First-principles data

Task: estimate the r²SCAN result for Li2GeSeTe (space group P21/m).
Answer: formation energy -0.80 eV/atom

Q: What does r²SCAN give for Ga3CoY4 (space group Pmm2)?
A: The formation energy is -0.54 eV/atom.

Q: What does r2SCAN+rVV10 give for InSr2TeS5 (space group Cmc21)?
A: The formation energy is -1.27 eV/atom.

Task: estimate the r²SCAN result for Zr4Sc5N10 (space group C2/m).
Answer: formation energy -2.00 eV/atom